- amorphous Al40Sn30In20Ga10 oxide: r2SCAN+rVV10 (remark: a learned potential made the glass; this method failed its lab check; its conductivities tend to be low) thermal conductivity at room temperature from Allen-Feldman theory 0.879 W/(m K), thermal diffusivity (300 K) 0.352 mm²/s
- amorphous Hf68Si32 oxynitride with 22% N: r2SCAN+rVV10 (remark: a learned potential made the glass; this method failed its lab check; its conductivities tend to be low) thermal conductivity at room temperature from Allen-Feldman theory 0.681 W/(m K), thermal diffusivity (300 K) 0.294 mm²/s
- silicon yttrium oxynitride glass (Si0.77Y0.23O1.442N0.295): r2SCAN+rVV10 (remark: a learned potential made the glass; this method failed its lab check; its conductivities tend to be low) thermal conductivity at room temperature from Allen-Feldman theory 0.812 W/(m K), thermal diffusivity (300 K) 0.414 mm²/s
- lanthanum hafnium aluminum zirconium oxynitride glass (La0.29Hf0.26Al0.24Zr0.21O1.583N0.101): r2SCAN+rVV10 (remark: a learned potential made the glass; this method failed its lab check; its conductivities tend to be low) thermal conductivity at room temperature from Allen-Feldman theory 0.787 W/(m K), thermal diffusivity (300 K) 0.340 mm²/s
- Si0.81K0.13Ti0.06Ox glass: r2SCAN+rVV10 (remark: a learned potential made the glass; the cells have voids; this method failed its lab check; its conductivities tend to be low) thermal conductivity at room temperature from Allen-Feldman theory 0.823 W/(m K), thermal diffusivity (300 K) 0.490 mm²/s
- amorphous Bi66Nb34 oxide: r2SCAN+rVV10 (remark: a learned potential made the glass; this method failed its lab check; its conductivities tend to be low) thermal conductivity at room temperature from Allen-Feldman theory 0.560 W/(m K), thermal diffusivity (300 K) 0.272 mm²/s
- amorphous In85Zn15 oxide: r2SCAN+rVV10 (remark: a learned potential made the glass; this method failed its lab check; its conductivities tend to be low) thermal conductivity at room temperature from Allen-Feldman theory 0.780 W/(m K), thermal diffusivity (300 K) 0.314 mm²/s
- ZnInGaOx glass (Zn:In:Ga = 43:33:24): r2SCAN+rVV10 (remark: a learned potential made the glass; this method failed its lab check; its conductivities tend to be low) thermal conductivity at room temperature from Allen-Feldman theory 0.780 W/(m K), thermal diffusivity (300 K) 0.299 mm²/s